First-principles data

We ran r²SCAN on CrCoIr6 (No. 123) and found that its E_above_hull is 33 meV per atom, its atomization energy per atom is 6.47 eV per atom, its density of states at the Fermi level is 0.77 per eV per atom, its Sommerfeld constant without mass enhancement is 14.56 mJ/(mol K²), its calculated density is 19.18 g/cm³ and its SOC-corrected formation energy is -0.106 eV per atom.
When NdRe4Si2 (Pnnm) is calculated with r²SCAN (remark: 4f levels left out), the E_above_hull is 0.0 meV per atom, the density of states at the Fermi level is 0.40 per eV per atom, the Sommerfeld constant without mass enhancement is 6.58 mJ/(mol K²), the calculated density is 13.38 g/cm³ and the SOC-corrected formation energy is -0.471 eV per atom.
We ran r²SCAN on Sc3SiC (Cmcm) and found that its E_above_hull is 51 meV per atom, its atomization energy per atom is 5.60 eV per atom, its density of states at the Fermi level is 0.44 per eV per atom, its Sommerfeld constant without mass enhancement is 5.15 mJ/(mol K²) and its calculated density is 3.35 g/cm³.
We ran r²SCAN on Pt4AuZn10 (No. 166) and found that its E_above_hull is 97 meV per atom, its atomization energy per atom is 3.08 eV per atom, its density of states at the Fermi level is 0.27 per eV per atom, its Sommerfeld constant without mass enhancement is 9.6 mJ/(mol K²), its calculated density is 10.42 g/cm³ and its SOC-corrected formation energy is -0.339 eV per atom.